Ba2YS3 [C2/m] by r2SCAN+rVV10 → C_v(50 K) 47.4 J/(mol K), C_v(100 K) 97.8 J/(mol K), C_v(200 K) 132.6 J/(mol K), C_v(298 K) 141.6 J/(mol K), C_v(600 K) 147.6 J/(mol K), C_v(1000 K) 148.8 J/(mol K)
Y₂Pd₅Au₅ [C2/m] by r2SCAN, harmonic, at constant volume → harmonic phonon specific heat C_ph at 298 K using the r2SCAN functional 292 J/(mol K)
CoRu₅Sn₆ [C2/m], -2.4% biaxial strain in the (001) plane by PBEsol+DMFT → γ 65.17 mJ/(mol K²)
LaZr2Ni9 [R-3m] by r²SCAN → formation energy relative to the convex hull 38 meV per atom, atomisation energy per atom 5.11 eV per atom, density of states at the Fermi level 0.80 per eV per atom, γ_band 22.7 mJ/(mol K²), density 8.57 g/cm^3
CaCrP₂O₇ [P-1], element: Ca by a learned potential, harmonic, at constant volume, on a structure that the potential relaxed and DFT didn't → constant-volume heat capacity C_V at 298 K (MLIP, harmonic approximation) 178 J/(mol K)
Ba2Sr4As3O2 [I4/mmm] by r2SCAN+rVV10 → formation energy relative to the convex hull 83 meV per atom, atomisation energy per atom 4.39 eV per atom, density of states at the Fermi level 0.48 per eV per atom, γ_band 12.3 mJ/(mol K²), density 4.73 g/cm^3
Mo₆₁Ti₂₆Al₁₃ glass (at.%) by r²SCAN (remark: a learned potential made the glass; some cells are partly ordered) → density of states at the Fermi level 0.83 per eV per atom, bare band specific-heat coefficient γ_b 2.4 ×10⁻⁴ k_B/K per atom
V₅Ge₃ [P6₃/mcm] by r²SCAN → C_v(50 K) 31.2 J/(mol K), C_v(100 K) 97.6 J/(mol K), C_v(200 K) 160.8 J/(mol K), C_v(298 K) 180.8 J/(mol K), C_v(600 K) 194.4 J/(mol K), C_v(1000 K) 197.6 J/(mol K)
Ti₂V₄C₃P₃ [C2/c] by r²SCAN → formation energy relative to the convex hull 0.0 meV per atom, atomisation energy per atom 6.00 eV per atom, density of states at the Fermi level 0.32 per eV per atom, γ_band 9.0 mJ/(mol K²), density 5.16 g/cm^3
ZrNb2ReS8 [P3m1], -0.8% biaxial strain in the (0001) plane by PBEsol+DMFT (remark: doubtful: the k-mesh, or the interpolation on it, may be too coarse) → γ 20.21 mJ/(mol K²)
Ir3AuBi8 [R-3] by r2SCAN+rVV10 → formation energy relative to the convex hull 58 meV per atom, atomisation energy per atom 3.91 eV per atom, density of states at the Fermi level 0.62 per eV per atom, γ_band 17.5 mJ/(mol K²), density 13.36 g/cm^3, formation energy E_f calculated with spin–orbit coupling (SOC) 0.054 eV per atom
LaCoPdP₂, thin film exposing the (110) face, about 8 Å thick ({100} on the underlying tetragonal axes) by PBEsol+DMFT → γ 9.540 mJ/(mol K²)
CoNiW2As4 [P-3m1], on the lattice of CoNiW2P4 by PBEsol+DMFT → γ 6.616 mJ/(mol K²)
Y₈NTe₄Se₃ [R-3m] by r2SCAN+rVV10 → formation energy relative to the convex hull 85 meV per atom, atomisation energy per atom 5.36 eV per atom, density of states at the Fermi level 0.38 per eV per atom, γ_band 14.2 mJ/(mol K²), density 6.09 g/cm^3, formation energy E_f calculated with spin–orbit coupling (SOC) -1.749 eV per atom
Co₃IrAlGa₃ [Pmmm] by PBEsol+DMFT → γ 14.840 mJ/(mol K²)
Mg4Rh5Ga [P4/mmm] by r²SCAN → formation energy relative to the convex hull 18 meV per atom, atomisation energy per atom 4.25 eV per atom, density of states at the Fermi level 0.40 per eV per atom, γ_band 9.4 mJ/(mol K²), density 7.83 g/cm^3